r²SCAN run on Ni₅Sn (C2/m), FM ordering finished: volume = 11.9 Å^3/atom
PBEsol run on MoMnAs (P4/nmm), -3% strain applied along the [100] axis finished: c-axis lattice parameter = 6.358 Å, mass density = 8.355 g/cm³, mean NN distance = 2.509 Å, smallest first-neighbour distance of manganese = 2.449 Å, longest Mn bond length in the first coordination shell = 2.805 Å, average lateral strain = 1.331 %
r²SCAN run on VFe₄Al₃ (P4/mmm) finished: compression modulus = 130 GPa
r2SCAN+rVV10 run on monolayer GaTe on IrO2(110) finished: unrelaxed work of separation W_sep = 0.634 J m-2, interlayer distance = 2.106 Å, work function Φ of the contact = 5.987 eV, vacuum level change (sheet-covered minus bare surface) = -1.238 eV
r2SCAN+U run on Pb4Fe2Cr3Sb3O16 (Cm) finished: formation energy = -1.62 eV per atom
HSE06 run on KSF₅ (Pnma) finished: calculated lowest direct bandgap = 6.58 eV, calculated E_g (with SOC) = 6.58 eV
r²SCAN run on Cu₄HfO₄ (Immm) finished: net magnetization = 0.00 μ_B/atom
HSE06 run on phosgenite-type Pb₂(CO₃)Br₂ finished: calculated band gap E_g = 3.73 eV
rVV10 run on Sn3ZnO4 (Amm2) finished: lowest zone-centre optic mode frequency (negative when imaginary) = 67.08 cm-1
r2SCAN+rVV10 run on a-Si₀.₅Al₀.₃₂Hf₀.₁₈O₀.₇₃₆N₀.₇₃₆ (remark: a learned potential made the glass) finished: ρ = 4.31 g/cm³
r²SCAN run on V₂MoOs (Fm3̄m) finished: net magnetization = 0.00 μ_B/atom
r2SCAN+rVV10 shifted to the HSE06 gap run on BaMg₅Bi₄ (P3̄m1) finished: n_∞ = 3.62, electronic part of the relative permittivity (ε_el) = 13.1, refractive index at 589 nm = 4.51, long-wavelength refractive-index anisotropy = 0.175, birefringence at 589 nm = 0.559, energy at which direct absorption first reaches 1 per micrometre = 0.87 eV
r²SCAN run on Sc4Rh2ZnGa (R-3m) finished: volume = 17.6 Å^3/atom
r2SCAN+DMFT at 300 K with a fixed double counting run on TaCo3Ru4 (Im-3m), double counting: fixed, bands: r2scan, kelvin: 300 finished: percentage of magnetic-ion-derived states at the poorer edge of the DMFT gap E_g, reported as 0 if E_g is zero or set by a wide band = 0.00 %
r2SCAN+rVV10 run on AgBiSe₃ (Cmcm) finished: phonon band center = 98 cm-1, T_D derived from the average phonon frequency = 188 K, largest gap in the phonon spectrum = 39 cm-1, zero-point energy = 18.2 meV/atom, c_V(298 K) = 0.220 kJ/(kg K)
r2SCAN+U run on BiCoO(PO₄) (P2₁/c) finished: elastic constant C11 = 133 GPa, elastic constant C12 = 47.6 GPa, elastic constant C13 = 62.2 GPa, elastic constant C22 = 174 GPa, elastic constant C23 = 68.4 GPa, elastic constant C33 = 148 GPa
revTPSS run on Na3Ba3AsSb2 (P-62m) finished: electron effective mass m* = 0.22 m_e
r²SCAN run on antifluorite K₂O finished: compression modulus = 32 GPa
r2SCAN+rVV10 run on Bi₂CrSbS₆ (P2₁/m) finished: formation energy = -0.55 eV per atom
r²SCAN run on GdWO4Cl (C2/m) finished: W–O nearest-neighbor distance = 1.76 Å, Gd–O nearest-neighbor distance = 2.33 Å, Gd–Cl nearest-neighbor distance = 2.75 Å
HSE06 run on CuAlTeSe (I4̄2d), disordered solid solution finished: band gap from the valence band maximum to the conduction band edge near k = (0.06, 0, 1) = 2.46 eV
derived from the RPA on the volume (on r2SCAN's orbitals) run on SrCu₂Ga (R3̄m) finished: density (RPA) = 5.73 g/cm³
r²SCAN run on Pd3Cu3Ag (P63/m) finished: intensity reflection coefficient at 450 nm = 56 %, intensity reflection coefficient at 550 nm = 59 %, intensity reflection coefficient at 633 nm = 62 %, intensity reflection coefficient at 650 nm = 63 %
r2SCAN with spin–orbit coupling run on CoNi₈Cu₂ (C2/m) finished: spin-only saturation magnetization μ₀M_s = 0.73 T